compound  space group  method  result
PbCdSn2Se4  Pmmm  r2SCAN meta-GGA  unit cell volume 213.8 Å³; number of atoms in the cell 8
KFeCl3  Pnma  MACE-MPA-0 (machine-learned potential)  unit cell volume 502.7 Å³; number of formula units Z 4
In3GaP2As2  Cm  DFT-LDA  unit cell volume 397.5 Å³; number of formula units Z 2
Al5PAs2Sb2  R3m  DFT (PBE)  unit cell volume (hexagonal axes, 30 atoms) 771.8 Å³
NbW2MoS8  Pmm2  rev-vdW-DF2  unit cell volume (Z = 1) 218.6 Å³
LiBaAlSb2  I-4m2  MACE-MPA-0 (machine-learned potential)  unit cell volume 284.6 Å³; number of formula units Z 2
K2GeAs2  Ibam  HSE06 hybrid DFT  unit cell volume 624.0 Å³; number of atoms in the cell 20
La12Cu5AlSi3Te3S25  P1  rev-vdW-DF2  unit cell volume (49 atoms) 1128 Å³
C5H9I4Hg2NO2  P1  rVV10  unit cell volume (Z = 2) 775.1 Å³
Rb2NaPuCl6  P21/c  r2SCAN+U  unit cell volume (20 atoms) 616.6 Å³
PmNpO4  P4/mbm  r2SCAN meta-GGA  unit cell volume (Z = 2) 162.4 Å³
VTiSi  I4/mmm  DFT (PBEsol)  unit cell volume 168.2 Å³; number of formula units Z 4
Zr3SSe2Te3  P3m1  r2SCAN+rVV10  unit cell volume 251.6 Å³; number of atoms in the cell 9; volume per atom 27.96 Å³
InGaZnO4  R3m  r2SCAN meta-GGA  unit cell volume (hexagonal axes) 246.2 Å³; number of atoms in the cell 21
rocksalt NbN  -  DFT (PBE)  unit cell volume 87.22 Å³; number of atoms in the cell 8; volume per atom 10.90 Å³
B3 BeS  -  DFT (PBE)  unit cell volume (8 atoms) 115.8 Å³
MgHfZn2  Fm-3m  r2SCAN meta-GGA  unit cell volume (Z = 4) 273.9 Å³
Sr2Ni3RhSb4  P-4m2  r2SCAN meta-GGA  unit cell volume (Z = 1) 210.2 Å³
BaNiAgP  P4/nmm  r2SCAN meta-GGA  unit cell volume 177.4 Å³; number of formula units Z 2
Ge  P42/mnm  MS-PBEl  unit cell volume (12 atoms) 315.4 Å³
NaLi3Be2TeS3  Cm  DFT (PBEsol)  unit cell volume 359.2 Å³; number of formula units Z 2
RbAuTeO6  Imma  r2SCAN meta-GGA  unit cell volume 520.6 Å³; number of formula units Z 4
ScAsO4  P2/c  r2SCAN meta-GGA  unit cell volume (Z = 2) 123.8 Å³
ZrMnFePt5  P4/mmm  r2SCAN meta-GGA  unit cell volume 122.5 Å³; number of formula units Z 1